First-principles data

Within r2SCAN+D4, the sodium lithium cadmium oxide NaLiCdO<sub>2</sub> in P3m1 is found to have a unit-cell volume of 61.17 Å³ and a number of atoms in the cell of 5.
monoclinic SmNbO<sub>4</sub> was studied in B3LYP, where its unit-cell volume (Z = 4) equals 323.3 Å³.
Within r2SCAN meta-GGA, LaAg<sub>2</sub>Al<sub>2</sub> intermetallic in I4/mmm is found to have a unit-cell volume (Z = 2) of 215.1 Å³.
Within r2SCAN meta-GGA, BiPO<sub>4</sub> in C2/c is found to have a unit-cell volume of 243.4 Å³ and a number of atoms in the cell of 24.
Within PET-OMAD-S (machine-learned potential), Y<sub>2</sub>SiTe in P4/mmm is found to have a unit-cell volume (4 atoms) of 104.1 Å³ and a volume per atom of 26.03 Å³.
the palladium sulfide Pd<sub>3</sub>S<sub>4</sub> in Pm-3n was studied in r2SCAN meta-GGA, where its unit-cell volume equals 279.7 Å³ and its number of formula units Z equals 2.
SnSi2 in I-4m2 was studied in MACE-MPA-0 (machine-learned potential), where its unit-cell volume (12 atoms) equals 300.4 Å³.
Within r2SCAN meta-GGA, SrAgNbO4 in Pmc21 is found to have a unit-cell volume of 215.9 Å³, a number of formula units Z of 2 and a volume per atom of 15.42 Å³.
Within AM05, Mg<sub>2</sub>CdZnSeS<sub>3</sub> in Pm is found to have a unit-cell volume of 186.3 Å³, a number of formula units Z of 1 and a volume per atom of 23.28 Å³.
Within PET-OMat-S (machine-learned potential), body-centered cubic Ni is found to have a unit-cell volume of 21.66 Å³ and a number of atoms in the cell of 2.
Within PET-OMAD-S (machine-learned potential), LaNiSb in F-43m is found to have a unit-cell volume of 278.8 Å³ and a number of atoms in the cell of 12.
Within CHGNet 0.3.0 (machine-learned potential), MnScBiFeO<sub>6</sub> in R3 is found to have a unit-cell volume (hexagonal axes, Z = 3) of 359.5 Å³.
the copper rhodium selenide CuRhSe<sub>2</sub> in R-3m was studied in r2SCAN meta-GGA, where its unit-cell volume (hexagonal axes, Z = 3) equals 205.5 Å³.
Within SevenNet-l3i5 (machine-learned potential), Ba<sub>2</sub>Y<sub>2</sub>Li<sub>3</sub>Ag intermetallic in I4mm (remark: doubtful: it relaxed to a cell whose proportions differ from the given one's by over 8%) is found to have a unit-cell volume (Z = 2) of 517.7 Å³ and a volume per atom of 32.36 Å³.
Within PET-OMat-S (machine-learned potential), In<sub>3</sub>GaAs<sub>2</sub>Sb<sub>2</sub> in Pmm2 is found to have a unit-cell volume (8 atoms) of 251.3 Å³.
Within r2SCAN meta-GGA, Cu<sub>16</sub>Zn<sub>7</sub>Sn<sub>8</sub>VS<sub>32</sub> in P1 is found to have a unit-cell volume of 1272 Å³ and a number of formula units Z of 1.
Within r2SCAN meta-GGA, Ga3AlBSb5 in Imm2 is found to have a unit-cell volume of 534.6 Å³, a number of atoms in the cell of 20 and a volume per atom of 26.73 Å³.
Within r2SCAN meta-GGA, SrCaTiPtO<sub>6</sub> in I-4 is found to have a unit-cell volume of 235.1 Å³ and a number of formula units Z of 2.
Bi2OS2 in Pnma was studied in r2SCAN+D4, where its unit-cell volume equals 475.6 Å³ and its number of formula units Z equals 4.
the barium indium antimonide BaIn<sub>4</sub>Sb<sub>4</sub> in P-3m1 was studied in DFT (PBE), where its unit-cell volume (Z = 1) equals 330.9 Å³.
Mn2SnS4 in Cmmm was studied in r2SCAN+rVV10, where its unit-cell volume equals 276.6 Å³ and its number of formula units Z equals 2.
Ga<sub>5</sub>AlN<sub>4</sub>As<sub>2</sub> in P3m1 was studied in DFT (PBEsol), where its unit-cell volume equals 173.6 Å³ and its number of formula units Z equals 1.
perovskite BaZrS<sub>3</sub> in Pnma was studied in r2SCAN meta-GGA, where its unit-cell volume equals 503.0 Å³ and its number of atoms in the cell equals 20.
Within DFT (PBE), MgZn2-type YRe<sub>2</sub> is found to have a unit-cell volume (12 atoms) of 224.5 Å³.
Within PET-OMat-S (machine-learned potential), Co2Rh3Al4 in Pmmm is found to have a unit-cell volume of 147.8 Å³ and a number of atoms in the cell of 9.
Within MS0, BaSrMg<sub>4</sub>In<sub>2</sub>Ga<sub>2</sub> in Amm2 is found to have a unit-cell volume of 537.0 Å³ and a number of atoms in the cell of 20.
V<sub>2</sub>SiP in Pmn2<sub>1</sub> was studied in r2SCAN meta-GGA, where its unit-cell volume equals 107.8 Å³ and its number of formula units Z equals 2.
Within DFT (PBE), TiTaMo in Imma is found to have a unit-cell volume of 204.3 Å³ and a number of atoms in the cell of 12.
Within HSE06 hybrid DFT, BaSr3PBr5 in Imm2 is found to have a unit-cell volume of 713.8 Å³ and a number of atoms in the cell of 20.
luzonite AlGa<sub>3</sub>As<sub>4</sub> was studied in r2SCAN meta-GGA, where its unit-cell volume equals 183.3 Å³ and its number of formula units Z equals 1.
Within r2SCAN+rVV10, H<sub>2</sub>FeO<sub>2</sub> in P-3m1 is found to have a unit-cell volume of 40.13 Å³, a number of formula units Z of 1 and a volume per atom of 8.025 Å³.
Within PBE0+SOC, Zn<sub>4</sub>SSe<sub>3</sub> in Cm is found to have a unit-cell volume of 356.1 Å³ and a number of formula units Z of 2.